Task: estimate the r²SCAN result for Ca3Zr2SnN6 [C2/m].
Answer: static dielectric constant 48